In4Sn3O12 (indium tin oxide) [P1], N-on-O substitution (N_O), site 1a at 0.57 0.1 0.46, in the growth that favours it most by r²SCAN with HSE06 band edges (remark: further charges may be stable) -> ΔEf(q = +3) with the Fermi energy at the VBM -1.80 eV, ΔEf(q = +2) with the Fermi energy at the VBM 0.08 eV, ΔEf(q = +1) with the Fermi energy at the VBM 2.03 eV, ΔEf(q = 0) with the Fermi energy at the VBM 3.28 eV, ΔEf(q = -1) with the Fermi energy at the VBM 4.92 eV
Sr3PtP2 (strontium platinum phosphide) [Pnma] by HSE06 hybrid DFT -> calculated Eg 0.57 eV
Sc7PS5 [Cmcm] by r2SCAN meta-GGA -> magnetic moment 0.06 Bohr magnetons per atom
ScFeCo4 [F-43m] by r2SCAN meta-GGA -> Vzz(Sc) 0.00 ×10²¹ V/m², Vzz(Fe) 0.00 ×10²¹ V/m², Vzz(Co) -5.87 ×10²¹ V/m², EFG asymmetry parameter η at the Co site 0.00, size of the Co NMR quadrupolar coupling CQ 59.7 MHz, Co NQR frequency ν_NQR (highest line) 12.8 MHz